β-Ga2O3 (100) with a PdBi2 overlayer
functional: r2SCAN with HSE06 band edges
remark: this method failed its lab check
φBn: 0.41 eV
φBp: 3.78 eV

AlN (0001) with a ZrB2 overlayer
functional: r2SCAN with HSE06 band edges
remark: this method failed its lab check
φBn: 3.50 eV
φBp: 2.11 eV

fcc Pt (100) contact to trigonal Sm2O2S (0001), coincidence cell 2
functional: r2SCAN+rVV10 with HSE06 band edges
remark: this method failed a lab check: a barrier's change between two metals on one substrate; 4f levels left out
φBn: 1.91 eV
φBp: 2.03 eV

hexagonal NbSi2 (10-10) contact to tetragonal CuGaSe2 (110)
functional: r2SCAN+rVV10 with HSE06 band edges
remark: this method failed a lab check: a barrier's change between two metals on one substrate
φBn: 0.438 eV
φBp: 0.926 eV

GaN (0001) with a Ti2AlN overlayer
functional: r2SCAN with HSE06 band edges
remark: this method failed its lab check
φBn: -0.23 eV
φBp: 3.38 eV

Fm-3m Cu(111) on I-42d CuGaSe2(101)
functional: r2SCAN+rVV10 with HSE06 band edges
remark: this method failed a lab check: a barrier's change between two metals on one substrate
φBn: 0.611 eV
φBp: 0.753 eV
experimental value: Cu on CuGaSe2: Schottky barrier for holes = 0.6 eV (effective, ideality factor 3.0, I/V)

Fm-3m Au(100) on R-3m NaYS2(10-14), fit 2
functional: r2SCAN+rVV10 with HSE06 band edges
remark: this method failed a lab check: a barrier's change between two metals on one substrate
φBn: 1.23 eV
φBp: 1.95 eV

trigonal Sb2Te (0001) contact to chalcopyrite CaGeN2 (110)
functional: r2SCAN+rVV10 with HSE06 band edges
remark: this method failed a lab check: a barrier's change between two metals on one substrate
φBn: 2.17 eV
φBp: 1.84 eV

Pm-3m MgPd(100) on Pnma ThS2(001), fit 4
functional: r2SCAN+rVV10 with HSE06 band edges
remark: this method failed a lab check: a barrier's change between two metals on one substrate
φBn: 0.380 eV
φBp: 1.27 eV

MAX-phase V2GaC (0001) contact to cubic GaAs (111)B
functional: r2SCAN+rVV10 with HSE06 band edges
remark: this method failed a lab check: a barrier's change between two metals on one substrate
φBn: 0.672 eV
φBp: 0.634 eV

P-6m2 ZrTe(10-11) on P63mc AlN(10-10)
functional: r2SCAN+rVV10 with HSE06 band edges
remark: this method failed a lab check: a barrier's change between two metals on one substrate
φBn: 1.84 eV
φBp: 3.80 eV

NaCl-type LaBi (100) contact to trigonal GeO2 (10-11)
functional: r2SCAN+rVV10 with HSE06 band edges
remark: this method failed a lab check: a barrier's change between two metals on one substrate
φBn: 0.31 eV
φBp: 5.12 eV

orthorhombic Pd2B (010) contact to cubic CaTe (100)
functional: r2SCAN+rVV10 with HSE06 band edges
remark: this method failed a lab check: a barrier's change between two metals on one substrate
φBn: 0.83 eV
φBp: 1.19 eV

Si (100) with a GdSi2 overlayer, with interfacial Ga
functional: r2SCAN with HSE06 band edges
remark: this method failed its lab check; 4f levels left out
φBn: 0.54 eV
φBp: 0.58 eV

H-terminated diamond (110) with a NiSb overlayer
functional: r2SCAN with HSE06 band edges
remark: this method failed its lab check
φBn: 4.87 eV
φBp: 0.43 eV

B2 VTc (110) contact to δ-ZnCl2 (010)
functional: r2SCAN+rVV10 with HSE06 band edges
remark: this method failed a lab check: a barrier's change between two metals on one substrate
φBn: 1.15 eV
φBp: 4.42 eV